{"compound": "CdTl4I6", "space_group": "P4/mnc", "method": "r²SCAN+rVV10", "mean on-site interatomic force constant (IFC) for Tl [N/m]": 21, "mean on-site interatomic force constant (IFC) for Cd [N/m]": 53, "mean on-site interatomic force constant (IFC) for I [N/m]": 39}
{"compound": "Cr3AlMg2S8", "space_group": "R-3m", "method": "r²SCAN", "mean on-site interatomic force constant (IFC) for Mg [N/m]": 116, "mean on-site interatomic force constant (IFC) for Al [N/m]": 136, "mean on-site interatomic force constant (IFC) for Cr [N/m]": 194, "mean on-site interatomic force constant (IFC) for S [N/m]": 149}
{"compound": "BiZnSr2As", "space_group": "Cmc2_1", "method": "r²SCAN+rVV10", "mean on-site interatomic force constant (IFC) for Sr [N/m]": 61, "mean on-site interatomic force constant (IFC) for Zn [N/m]": 85, "mean on-site interatomic force constant (IFC) for Bi [N/m]": 86, "mean on-site interatomic force constant (IFC) for As [N/m]": 94}
{"compound": "K2NaCo(NO2)6", "space_group": "Fm-3", "method": "r²SCAN+U", "mean on-site interatomic force constant (IFC) for K [N/m]": 28, "mean on-site interatomic force constant (IFC) for Na [N/m]": 21, "mean on-site interatomic force constant (IFC) for Co [N/m]": 489, "mean on-site interatomic force constant (IFC) for N [N/m]": 778, "mean on-site interatomic force constant (IFC) for O [N/m]": 384}
{"compound": "ThNCl (thorium nitride chloride)", "space_group": "P4/nmm", "method": "r²SCAN", "mean on-site interatomic force constant (IFC) for Th [N/m]": 268, "mean on-site interatomic force constant (IFC) for N [N/m]": 202, "mean on-site interatomic force constant (IFC) for Cl [N/m]": 54}
{"compound": "InLa5S8", "space_group": "I-4", "method": "r²SCAN", "mean on-site interatomic force constant (IFC) for La [N/m]": 108, "mean on-site interatomic force constant (IFC) for In [N/m]": 34, "mean on-site interatomic force constant (IFC) for S [N/m]": 81}
{"compound": "LaNiB3O7", "space_group": "Cmme", "method": "r²SCAN+U", "mean on-site interatomic force constant (IFC) for La [N/m]": 175, "mean on-site interatomic force constant (IFC) for Ni [N/m]": 249, "mean on-site interatomic force constant (IFC) for B [N/m]": 481, "mean on-site interatomic force constant (IFC) for O [N/m]": 354}
{"compound": "Ta2Pt3S8", "space_group": "Pbam", "method": "r²SCAN", "mean on-site interatomic force constant (IFC) for Pt [N/m]": 268, "mean on-site interatomic force constant (IFC) for Ta [N/m]": 316, "mean on-site interatomic force constant (IFC) for S [N/m]": 184}
{"compound": "BiIn2Sb", "space_group": "I-42d", "method": "r²SCAN+rVV10", "mean on-site interatomic force constant (IFC) for In [N/m]": 103, "mean on-site interatomic force constant (IFC) for Bi [N/m]": 118, "mean on-site interatomic force constant (IFC) for Sb [N/m]": 124}
{"compound": "Co4Cu3CaO12", "space_group": "Im-3", "method": "r²SCAN+U", "mean on-site interatomic force constant (IFC) for Ca [N/m]": 102, "mean on-site interatomic force constant (IFC) for Cu [N/m]": 381, "mean on-site interatomic force constant (IFC) for Co [N/m]": 412, "mean on-site interatomic force constant (IFC) for O [N/m]": 251}
{"compound": "Cr2S3 (chromic sulfide)", "space_group": "P2_1/m", "method": "r²SCAN", "mean on-site interatomic force constant (IFC) for Cr [N/m]": 182, "mean on-site interatomic force constant (IFC) for S [N/m]": 151}
{"compound": "Ag2CuAsO4", "space_group": "P1", "method": "r²SCAN", "mean on-site interatomic force constant (IFC) for Ag [N/m]": 54, "mean on-site interatomic force constant (IFC) for Cu [N/m]": 132, "mean on-site interatomic force constant (IFC) for As [N/m]": 692, "mean on-site interatomic force constant (IFC) for O [N/m]": 224}